Calculated properties

## Ca2Ag2Zn15 [R-3m]
r2SCAN results
⟨V_Bader⟩(Ca): 13.9 Å³
⟨V_Bader⟩(Ag): 19.1 Å³
⟨V_Bader⟩(Zn): 16.0 Å³

## Co2Fe3 intermetallic [C2/m], (001)-plane biaxial strain: -2.4%
PBEsol results
theoretical band gap: 0.00 eV

## barium cobalt vanadium oxide (BaCoV2O8) [P-3], 300 K
r²SCAN+U results
phonon thermal conductivity (κph): 2.7 W/(m K)
isotopically pure κph: 2.7 W/(m K)
phonon thermal conductivity for a grain size of 100 nm: 2.2 W/(m K)
thermal diffusivity of the lattice: 1.2 mm²/s
ρc_v: 2.24 MJ/(m³ K)
heat-capacity-weighted anharmonic linewidth (% of frequency): 2.5

## BaSrMgAs2 [Cmc21]
r2SCAN results
remark: signs depend on the cell's orientation
second-harmonic generation coefficient d33: -21.9 pm/V
second-harmonic generation coefficient d32: 5.31 pm/V
second-harmonic generation coefficient d31: 1.69 pm/V

## SrCuPF [P4/nmm]
HSE06 results
theoretical band gap: 0.00 eV

## Ba2Sr2Fe4O11 [Cmmm], at 600 K
r²SCAN+U results
remark: metallic, and in good metals electrons carry most of the heat; the lattice part leaves out scattering by electrons, so may be too high
a-axis phonon thermal conductivity κph: 2.0 W/(m K)
lattice thermal conductivity along [010]: 1.9 W/(m K)
κ_lat (c axis): 2.6 W/(m K)

## P4S10 [R3]
TASK results
theoretical band gap: 3.38 eV

## Na8HfSi6O18 [R-3m]
HSE06 results
theoretical minimum direct band gap: 6.34 eV

## C2/c SrAl4O7(100)/Pnnm OsAs2(010) junction
r²SCAN+rVV10 with HSE06 band edges results
Ev(SrAl4O7) - Ev(OsAs2): -1.45 eV
Ec(SrAl4O7) - Ec(OsAs2): 2.89 eV

## Ba2In(OH)7 [C2/c]
r2SCAN results
enthalpy of formation: -1.72 eV/atom

## spodiosite-type Ca2CrO4Cl
r²SCAN + spin-orbit coupling results
spin magnetization μ₀M: 0.10 T

## LiTaO3 [R3c], Co migration by the interstitial mechanism, rhombohedral, charge +1, unpaired electrons: 2
HSE06 results
migration barrier within the (0 0 1) plane: 1.07 eV